r²SCAN+rVV10 predicts that a (100) slab of C3H12Li2N6O7S (C2/c) (top layer H, then O and, on the other side, top layer H, then HON) has a surface energy γ̄ (mean of top and bottom surfaces) of 0.35 J/m^2, an energy of occupied surface states above the valence band maximum of 0.12 eV and a tensile surface stress averaged over both faces and all in-plane directions of -0.1 N/m.
r²SCAN+rVV10 predicts that a (101) slab of Cd2SnGeAs4 (I-4) (top layer a half layer of As, then Cd, As and Sn and, on the other side, top layer a half layer of As, then Cd) has a surface energy γ̄ (mean of top and bottom surfaces) of 0.78 J/m^2 and a tensile surface stress averaged over both faces and all in-plane directions of 1.7 N/m.
r²SCAN gives a (001) slab of YSc2AlC (P4/mmm) (top layer YAl, then Sc2C and, on the other side, top layer Sc2C, then YAl) a surface energy γ̄ (mean of top and bottom surfaces) of 1.33 J/m^2 and a tensile surface stress averaged over both faces and all in-plane directions of 0.9 N/m.
r²SCAN+rVV10 predicts that a (100) slab of Cs3AlP2 (P21/c) (top layer Cs, then Cs) (remark: The ionisation energy lies outside the usual range, so it may be wrong) has a surface energy γ̄ (mean of top and bottom surfaces) of 0.33 J/m^2, a lowest empty surface level below the bottom of the conduction band of 0.37 eV and a tensile surface stress averaged over both faces and all in-plane directions of 0.3 N/m.